When MoAu3Te4 (space group P-43m) is calculated with PBEsol, the E_form is 0.0 eV atom⁻¹.
We ran r2SCAN+rVV10 on ordered Hf0.5Zr0.5S3 (space group Pm) and found that its n(Hf 5d) per atom summed over filled states is 2.7, its n(Zr 4d) per atom summed over filled states is 2.7, its n(S 3p) per atom summed over filled states is 4.4 and its mean energy of the filled sulfur 3p states measured from the valence band edge is -2.83 eV.
We ran r2SCAN on Sc2O2Te (space group I4/mmm) and found that its valence-band Fröhlich constant is 1.67, its binding energy of the hole polaron is 60 meV, its polaron effective mass m_p* (holes) is 0.66 mₑ and its average LO phonon energy is 34 meV.
We ran r2SCAN on Zn4S2SeTe (space group P-4m2) and found that its unit-cell parameter a is 4.001 Å, its c-axis lattice parameter is 11.22 Å, its crystallographic density D_x is 4.921 g cm⁻³ and its average nearest-neighbor distance ⟨d_NN⟩ is 2.409 Å.
We ran r2SCAN+rVV10 with HSE06 band edges on antisite Sb on the Se sublattice (SbSe) in CdGa4Sb4Se (space group R3m) and found that its (0/-1) defect level above the top of the valence band is 0.03 eV and its (0/-1) defect level below the bottom of the conduction band is 0.77 eV.
When BaRhIn3Sn (space group Pmma) is calculated with r2SCAN, the distance between the nearest rhodium and indium atoms is 2.58 Å, the distance between the nearest rhodium and tin atoms is 2.88 Å and the distance between the nearest barium and rhodium atoms is 3.49 Å.
We ran r2SCAN on KCr3S5 (space group C2/m) and found that its cell volume per atom is 19 Å^3/atom.
In the lab, Sr3In2P4 (Pnnm) shows a density of 4.28 g/cm³ (orthorhombic, X-ray density). When Sr3In2P4 (space group Pnnm) is calculated with r2SCAN, the crystallographic density D_x is 4.20 g cm⁻³, the formation energy ΔE_cp relative to the most competing phases is -14 meV/atom and the energy of cohesion is 3.66 eV atom⁻¹.
We ran r2SCAN+rVV10, from the Fermi surface on TbCo3B2 (space group P6/mmm) and found that its ⟨ħω_p⟩ is 3.07 eV.
When n-type carriers in rhombohedral perovskite LaGaO3 is calculated with r2SCAN+SOC, the Seebeck coefficient at 900 K and a carrier concentration of 1e+18 cm⁻³ is -551 μV K⁻¹, the Seebeck coefficient at 900 K and a carrier concentration of 1e+19 cm⁻³ is -354 μV K⁻¹, the Seebeck coefficient at 900 K and a carrier concentration of 1e+20 cm⁻³ is -172 μV K⁻¹ and the Seebeck coefficient at 900 K and a carrier concentration of 1e+21 cm⁻³ is -67 μV K⁻¹.
When hole carriers in HgGeSe (space group C2/m) is calculated with r2SCAN+SOC (remark: The undoped crystal's own electrons and holes change the coefficient by 10 μV/K or more up to 10²⁰ per cm³ at 300 K, up to 10²⁰ at 600 K and up to 10²⁰ at 900 K, and the second set's often at heavier doping and lower temperature too. Those values, of which some even have their sign reversed, hang on the overlap, and on giving electrons and holes the same relaxation time. r2SCAN can close a real gap. HSE06 gives these bands no gap), the maximum PF/τ at 600 K is 2.5 ×10¹⁰ W/(m K² s) and the maximum PF/τ at 900 K is 4.3 ×10¹⁰ W/(m K² s).
We ran r2SCAN+rVV10 on In2O3(100) (Ia-3) on a MgSiN2(010) (Pna2_1) substrate and found that its shortest interfacial contact distance is 1.67 Å.
When Al on Ge's site next to Y on Ge's site in alpha-quartz GeO2 (space group P3121) is calculated with r2SCAN (remark: Al_Ge–Y_Ge can rearrange into a lower defect), the metastable (+1/0) defect level above the top of the valence band is -0.46 eV.
We ran HSE06+D3(BJ) on Bi substituting for Te in InSiTe3 (space group P-31m) (1 in 18) and found that its computed occupied-unoccupied gap is 0.000 eV.
When C11H8AgN3O3S (space group P-1) is calculated with r2SCAN+rVV10 shifted to the HSE06 gap, the n(589 nm) at 20° from the a axis is 1.60, the principal index of refraction at λ = 589 nm with vibration direction 27° from c is 1.95 and the n(589 nm) at 54° from the b axis is 1.99.
We ran r2SCAN on ScRhZn11 (space group C2/m) and found that its bulk modulus K is 106 GPa.